Task: estimate the r2SCAN meta-GGA result for the (110) face of monoclinic RbInP2O7 [P21/c] (top layer O, then half a plane of Rb2O2 and Rb).
Answer: outer atoms move out from slab middle (O) 0.03 Å

Q: What does HSE06 hybrid DFT give for a-Sb24Ge16Se60 (remark: a learned potential made the glass)?
A: The calculated gap without tail states is 2.041 eV.